Simulation summary

Ta4WTi (space group P4/mmm) by r²SCAN → ρλ along the c-axis 8.990 10⁻¹⁶ Ω m²
LuIr2Al3 (space group P6/mmm) by r²SCAN → ρλ along the c-axis 8.299 10⁻¹⁶ Ω m²
LaPt2Sn (space group R-3m) by r²SCAN → ρλ along the c-axis 27.98 10⁻¹⁶ Ω m²
MgNbSb (space group P4/nmm) by GGA-PBEsol → ρλ along the c-axis 26.59 10⁻¹⁶ Ω m²
CaNiCuSi2 (space group I-4m2) by r²SCAN → ρλ along the c-axis 10.05 10⁻¹⁶ Ω m²